Simulation summary

| Crystal | Space group | Theory | Energy separation between the two highest valence bands [eV] |
|---|---|---|---|
| CsDyMgCl6 | P312 | r2SCAN+rVV10 | 0.00 |